DFT results

According to HSE06, ClIPb (space group No. 189) has a theoretical direct band gap of 3.10 eV.

At the PBEsol level, BeHg3S4 (space group No. 215) (remark: doubtful) shows a mean clamped-ion dielectric constant of 10.31 and a n_avg (long-wavelength limit, mean over directions) of 3.211.

According to PBE+D3(BJ), B2 AgMg (space group No. 221) (+1.5% biaxial strain in the (001) plane) has a resistivity–mean free path product in the basal plane of 8.957 10⁻¹⁶ Ω m², an out-of-plane (c-axis) ρλ product of 9.024 10⁻¹⁶ Ω m² and an E_strain of 1.110 meV/atom.

At the r2SCAN level, InLa2Pt2 (space group No. 127) shows a density ρ of 10.49 g/cm3, a signed distance to the hull of all other phases (positive above) of 10 meV/atom, a cohesive energy of 5.49 eV/atom and a density of states at the Fermi level of 0.63 per eV per atom.

At the r2SCAN level, MgRu (space group No. 187) shows a formation energy from the elements of 0.2 eV/atom.

According to MS2, FInO (space group No. 166) (remark: doubtful: it includes the strain energy of another functional's geometry) has a formation energy from the elements of -2.1 eV/atom.

According to r2SCAN, NbRe (space group No. 67) has an atomic volume of 16 Å3/atom.

At the HSE06 level, MgZnTe2 (space group I-42d) shows a theoretical band gap of 2.8 eV.